{"formula": "CsGaS₃", "sg": "P2₁/c, no. 14", "xc": "r²SCAN+rVV10", "CV at 50 K [J/(mol K)]": 46.5, "CV at 100 K [J/(mol K)]": 75.0, "CV at 200 K [J/(mol K)]": 102.5, "CV at 298 K [J/(mol K)]": 113.0, "CV at 600 K [J/(mol K)]": 121.5, "CV at 1000 K [J/(mol K)]": 123.5}
{"formula": "CuMoO4-III", "sg": "P-1", "xc": "r2SCAN", "CV at 50 K [J/(mol K)]": 15.6, "CV at 100 K [J/(mol K)]": 45.0, "CV at 200 K [J/(mol K)]": 87.6, "CV at 298 K [J/(mol K)]": 111.0, "CV at 600 K [J/(mol K)]": 136.8, "CV at 1000 K [J/(mol K)]": 144.6}
{"formula": "MgCN₂", "sg": "R3̄m, no. 166", "xc": "r2SCAN", "CV at 50 K [J/(mol K)]": 4.0, "CV at 100 K [J/(mol K)]": 21.2, "CV at 200 K [J/(mol K)]": 49.6, "CV at 298 K [J/(mol K)]": 63.6, "CV at 600 K [J/(mol K)]": 82.0, "CV at 1000 K [J/(mol K)]": 90.8}
{"formula": "Rb3K3SrI8", "sg": "R-3m", "xc": "r²SCAN+rVV10", "CV at 50 K [J/(mol K)]": 261, "CV at 100 K [J/(mol K)]": 338, "CV at 200 K [J/(mol K)]": 364, "CV at 298 K [J/(mol K)]": 369, "CV at 600 K [J/(mol K)]": 374, "CV at 1000 K [J/(mol K)]": 374}
{"formula": "columbite-type MgV2O6", "sg": "Pbcn", "xc": "r2SCAN", "CV at 50 K [J/(mol K)]": 11.7, "CV at 100 K [J/(mol K)]": 50.4, "CV at 200 K [J/(mol K)]": 120.6, "CV at 298 K [J/(mol K)]": 160.2, "CV at 600 K [J/(mol K)]": 203.4, "CV at 1000 K [J/(mol K)]": 216.0, "expt.": "MgV2O6 (C2/m): heat capacity 39.47 cal/(mol K) (298 K)"}
{"formula": "Mg3MnO4", "sg": "Pmmm", "xc": "r²SCAN+U", "CV at 50 K [J/(mol K)]": 7.2, "CV at 100 K [J/(mol K)]": 44.0, "CV at 200 K [J/(mol K)]": 117.6, "CV at 298 K [J/(mol K)]": 154.4, "CV at 600 K [J/(mol K)]": 186.4, "CV at 1000 K [J/(mol K)]": 194.4}
{"formula": "BiRhS", "sg": "P213", "xc": "r2SCAN", "CV at 50 K [J/(mol K)]": 18.9, "CV at 100 K [J/(mol K)]": 43.2, "CV at 200 K [J/(mol K)]": 63.3, "CV at 298 K [J/(mol K)]": 69.3, "CV at 600 K [J/(mol K)]": 73.5, "CV at 1000 K [J/(mol K)]": 74.4}
{"formula": "LaAuGe", "sg": "P6₃mc, no. 186", "xc": "r2SCAN", "CV at 50 K [J/(mol K)]": 38.7, "CV at 100 K [J/(mol K)]": 60.3, "CV at 200 K [J/(mol K)]": 70.5, "CV at 298 K [J/(mol K)]": 72.9, "CV at 600 K [J/(mol K)]": 74.4, "CV at 1000 K [J/(mol K)]": 74.7}
{"formula": "CaCu₃Co₄O₁₂", "sg": "Im3̄, no. 204", "xc": "r²SCAN+U", "CV at 50 K [J/(mol K)]": 24, "CV at 100 K [J/(mol K)]": 112, "CV at 200 K [J/(mol K)]": 268, "CV at 298 K [J/(mol K)]": 358, "CV at 600 K [J/(mol K)]": 454, "CV at 1000 K [J/(mol K)]": 482}
{"formula": "MgNiP2O7", "sg": "P-1", "xc": "r²SCAN+U", "CV at 50 K [J/(mol K)]": 19, "CV at 100 K [J/(mol K)]": 64, "CV at 200 K [J/(mol K)]": 134, "CV at 298 K [J/(mol K)]": 176, "CV at 600 K [J/(mol K)]": 235, "CV at 1000 K [J/(mol K)]": 258}
{"formula": "WMoTeSe₃", "sg": "P6̄m2, no. 187", "xc": "r²SCAN+rVV10", "CV at 50 K [J/(mol K)]": 35.4, "CV at 100 K [J/(mol K)]": 86.4, "CV at 200 K [J/(mol K)]": 127.8, "CV at 298 K [J/(mol K)]": 139.2, "CV at 600 K [J/(mol K)]": 147.0, "CV at 1000 K [J/(mol K)]": 148.8}
{"formula": "K₃CeY₂Se₆", "sg": "C2/m, no. 12", "xc": "r²SCAN+rVV10", "CV at 50 K [J/(mol K)]": 116, "CV at 100 K [J/(mol K)]": 226, "CV at 200 K [J/(mol K)]": 277, "CV at 298 K [J/(mol K)]": 289, "CV at 600 K [J/(mol K)]": 296, "CV at 1000 K [J/(mol K)]": 299}
{"formula": "CaZn(TeO₃)₂", "sg": "C2/c, no. 15", "xc": "r²SCAN+rVV10", "CV at 50 K [J/(mol K)]": 52, "CV at 100 K [J/(mol K)]": 105, "CV at 200 K [J/(mol K)]": 166, "CV at 298 K [J/(mol K)]": 197, "CV at 600 K [J/(mol K)]": 232, "CV at 1000 K [J/(mol K)]": 243}
{"formula": "LiFeGe2O6", "sg": "C2/c", "xc": "r²SCAN+U", "CV at 50 K [J/(mol K)]": 20, "CV at 100 K [J/(mol K)]": 68, "CV at 200 K [J/(mol K)]": 141, "CV at 298 K [J/(mol K)]": 181, "CV at 600 K [J/(mol K)]": 227, "CV at 1000 K [J/(mol K)]": 241}
{"formula": "Ac₃O₄I", "sg": "P4/mmm, no. 123", "xc": "r2SCAN", "CV at 50 K [J/(mol K)]": 62.4, "CV at 100 K [J/(mol K)]": 106.4, "CV at 200 K [J/(mol K)]": 156.0, "CV at 298 K [J/(mol K)]": 176.0, "CV at 600 K [J/(mol K)]": 192.8, "CV at 1000 K [J/(mol K)]": 196.8}
{"formula": "Hf₆O", "sg": "R3̄, no. 148", "xc": "r2SCAN", "CV at 50 K [J/(mol K)]": 63.0, "CV at 100 K [J/(mol K)]": 119.0, "CV at 200 K [J/(mol K)]": 152.6, "CV at 298 K [J/(mol K)]": 163.8, "CV at 600 K [J/(mol K)]": 171.5, "CV at 1000 K [J/(mol K)]": 173.6}
{"formula": "ilmenite-type ZnGeO₃", "xc": "r2SCAN", "CV at 50 K [J/(mol K)]": 11.0, "CV at 100 K [J/(mol K)]": 33.5, "CV at 200 K [J/(mol K)]": 70.0, "CV at 298 K [J/(mol K)]": 91.5, "CV at 600 K [J/(mol K)]": 114.5, "CV at 1000 K [J/(mol K)]": 121.0}
{"formula": "Cs2HgF4", "sg": "I4/mmm", "xc": "r2SCAN", "CV at 50 K [J/(mol K)]": 87.5, "CV at 100 K [J/(mol K)]": 130.2, "CV at 200 K [J/(mol K)]": 157.5, "CV at 298 K [J/(mol K)]": 165.9, "CV at 600 K [J/(mol K)]": 172.2, "CV at 1000 K [J/(mol K)]": 173.6}
{"formula": "K₂Zn(SeO₃)₂", "sg": "R3̄m, no. 166", "xc": "r2SCAN", "CV at 50 K [J/(mol K)]": 59, "CV at 100 K [J/(mol K)]": 128, "CV at 200 K [J/(mol K)]": 190, "CV at 298 K [J/(mol K)]": 221, "CV at 600 K [J/(mol K)]": 256, "CV at 1000 K [J/(mol K)]": 267}
{"formula": "Ag2AlCr2S6", "sg": "C2/m", "xc": "r2SCAN", "CV at 50 K [J/(mol K)]": 60, "CV at 100 K [J/(mol K)]": 130, "CV at 200 K [J/(mol K)]": 213, "CV at 298 K [J/(mol K)]": 243, "CV at 600 K [J/(mol K)]": 266, "CV at 1000 K [J/(mol K)]": 272}
{"formula": "BaYCuFeO₅", "sg": "P4mm, no. 99", "xc": "r²SCAN+U", "CV at 50 K [J/(mol K)]": 31.5, "CV at 100 K [J/(mol K)]": 85.5, "CV at 200 K [J/(mol K)]": 153.9, "CV at 298 K [J/(mol K)]": 185.4, "CV at 600 K [J/(mol K)]": 213.3, "CV at 1000 K [J/(mol K)]": 220.5}
{"formula": "Rb₂TiP₂", "sg": "Ibam, no. 72", "xc": "r²SCAN+rVV10", "CV at 50 K [J/(mol K)]": 51.5, "CV at 100 K [J/(mol K)]": 81.5, "CV at 200 K [J/(mol K)]": 107.0, "CV at 298 K [J/(mol K)]": 115.5, "CV at 600 K [J/(mol K)]": 122.0, "CV at 1000 K [J/(mol K)]": 124.0}
{"formula": "stannite-type Cu₂FeGeS₄", "xc": "r2SCAN", "CV at 50 K [J/(mol K)]": 48.0, "CV at 100 K [J/(mol K)]": 102.4, "CV at 200 K [J/(mol K)]": 160.0, "CV at 298 K [J/(mol K)]": 179.2, "CV at 600 K [J/(mol K)]": 194.4, "CV at 1000 K [J/(mol K)]": 197.6}
{"formula": "RbLaSi(CN2)4", "sg": "I-4", "xc": "r2SCAN", "CV at 50 K [J/(mol K)]": 74, "CV at 100 K [J/(mol K)]": 132, "CV at 200 K [J/(mol K)]": 198, "CV at 298 K [J/(mol K)]": 240, "CV at 600 K [J/(mol K)]": 304, "CV at 1000 K [J/(mol K)]": 339}
{"formula": "ZnAs", "sg": "P-1", "xc": "r2SCAN", "CV at 50 K [J/(mol K)]": 18.6, "CV at 100 K [J/(mol K)]": 34.0, "CV at 200 K [J/(mol K)]": 44.6, "CV at 298 K [J/(mol K)]": 47.4, "CV at 600 K [J/(mol K)]": 49.2, "CV at 1000 K [J/(mol K)]": 49.6}
{"formula": "Bi₃O₄F", "sg": "P2/c, no. 13", "xc": "r2SCAN", "CV at 50 K [J/(mol K)]": 57.6, "CV at 100 K [J/(mol K)]": 103.2, "CV at 200 K [J/(mol K)]": 148.8, "CV at 298 K [J/(mol K)]": 170.4, "CV at 600 K [J/(mol K)]": 191.2, "CV at 1000 K [J/(mol K)]": 196.0}
{"formula": "CdAl₄As₄S", "sg": "R3m, no. 160", "xc": "r2SCAN", "CV at 50 K [J/(mol K)]": 56, "CV at 100 K [J/(mol K)]": 122, "CV at 200 K [J/(mol K)]": 195, "CV at 298 K [J/(mol K)]": 221, "CV at 600 K [J/(mol K)]": 242, "CV at 1000 K [J/(mol K)]": 247}
{"formula": "LaRhTe", "sg": "F4̄3m, no. 216", "xc": "r²SCAN+rVV10", "CV at 50 K [J/(mol K)]": 37.8, "CV at 100 K [J/(mol K)]": 61.2, "CV at 200 K [J/(mol K)]": 70.8, "CV at 298 K [J/(mol K)]": 72.9, "CV at 600 K [J/(mol K)]": 74.4, "CV at 1000 K [J/(mol K)]": 74.7}
{"formula": "Bi₂MgSe₄", "sg": "R3̄m, no. 166", "xc": "r²SCAN+rVV10", "CV at 50 K [J/(mol K)]": 78.4, "CV at 100 K [J/(mol K)]": 134.4, "CV at 200 K [J/(mol K)]": 162.4, "CV at 298 K [J/(mol K)]": 168.7, "CV at 600 K [J/(mol K)]": 172.9, "CV at 1000 K [J/(mol K)]": 174.3}
{"formula": "KLaPdO3", "sg": "C2/m", "xc": "r2SCAN", "CV at 50 K [J/(mol K)]": 29.4, "CV at 100 K [J/(mol K)]": 70.2, "CV at 200 K [J/(mol K)]": 111.6, "CV at 298 K [J/(mol K)]": 128.4, "CV at 600 K [J/(mol K)]": 143.4, "CV at 1000 K [J/(mol K)]": 147.6}
{"formula": "ZnTiF₆", "sg": "R3̄, no. 148", "xc": "r2SCAN", "CV at 50 K [J/(mol K)]": 32.8, "CV at 100 K [J/(mol K)]": 82.4, "CV at 200 K [J/(mol K)]": 139.2, "CV at 298 K [J/(mol K)]": 164.8, "CV at 600 K [J/(mol K)]": 188.8, "CV at 1000 K [J/(mol K)]": 196.0}
{"formula": "ZrV₂Se₄", "sg": "Cm, no. 8", "xc": "r2SCAN", "CV at 50 K [J/(mol K)]": 45.5, "CV at 100 K [J/(mol K)]": 109.9, "CV at 200 K [J/(mol K)]": 153.3, "CV at 298 K [J/(mol K)]": 164.5, "CV at 600 K [J/(mol K)]": 172.2, "CV at 1000 K [J/(mol K)]": 173.6}